First-principles data

Y2ScIn2 in Immm by r2SCAN -> electrons per atom (filled shells, Y 4d) 1.9, band centre from the Fermi level (filled shells, Y 4d) -1.28 eV, electrons per atom (filled shells, Sc 3d) 1.7, band centre from the Fermi level (filled shells, Sc 3d) -1.02 eV, electrons per atom (filled shells, In 5s) 1.2, band centre from the Fermi level (filled shells, In 5s) -5.62 eV
As4 P1 Y5 in I4/m by r2SCAN -> resistivity rise at 300 K 0.38 % per K, resistivity at 77 K 4.4 μΩ cm, resistivity of 8nm wire along best of three axes at 300 K 140 μΩ cm, current weighted mean free path at 300 K 27 nm, Drude lifetime at 300 K 43 fs, electronic thermal conductivity by Wiedemann Franz at 300 K 19 W/(m K)
Al2 Co1 Cu1 Pt2 Ti2 in P-4m2, [001], [100] shear strain component = +1.5% by PBEsol (remark: not the ground state) -> mean distance to the nearest neighbour 2.598 Å, shortest distance from Pt to its first shell of neighbours 2.602 Å, longest distance from Pt to its first shell of neighbours 2.648 Å
Ag1 S1 Se1 Y1 in Cmm2, +2.25% strain along [010], no Poisson relaxation by r2SCAN -> energy relative to the unstrained cell 4.111 meV/atom, uniaxial stress, positive in tension 2.452 GPa
diamond cubic silicon in Fd-3m, nearest-neighbor Au_Si–Sn_Si pair by r2SCAN -> binding energy (positive if they attract) (Au_Si(+1) + Sn_Si(0) → Au_Si–Sn_Si(+1)) 0.33 eV, binding energy (positive if they attract) (Au_Si(0) + Sn_Si(0) → Au_Si–Sn_Si(0)) 0.22 eV, binding energy (positive if they attract) (Au_Si(-1) + Sn_Si(0) → Au_Si–Sn_Si(-1)) 0.17 eV
silver zinc chloride Ag2ZnCl5 in C2/c by r²SCAN+rVV10 -> formation energy -0.86 eV/atom
lead cadmium oxide PbCdO3 in Pnma by r²SCAN shifted to the HSE06 gap -> calculated onset above band gap 0.51 eV, onset of direct absorption at 10 per μm 2.16 eV, direct absorption at 589 nm 9.5 per μm, efficiency of an ideal solar cell 0.5 μm thick by direct absorption 19.4 %
beryllium manganese fluoride Be2MnF6 in C2/c by r²SCAN+U -> other spins edge below the valence band top 2.77 eV, other spins edge above the conduction band bottom 0.67 eV
ZnAl2GeN4 in I-42m by r2SCAN -> Frohlich binding (hole) 127 meV, Frohlich binding (electron) 57 meV
Sr2FeMoO6 in C2/m by r²SCAN+U -> field gradient Vzz (Mo) 9.12 ×10²¹ V/m², field gradient's asymmetry (Mo) 0.53, quadrupole coupling size (Mo) 4.85 MHz, highest NQR line (Mo) 1.39 MHz
Ti11O18 in P1 by r2SCAN -> formation energy -3.20 eV/atom
Hf1 La1 O6 Sb1 in P-31c by r2SCAN -> elastic constant (C11) 264 GPa, elastic constant (C12) 130 GPa, elastic constant (C13) 94.9 GPa, elastic constant (C33) 152 GPa, elastic constant (C44) 58.4 GPa, elastic constant (C15) 20.1 GPa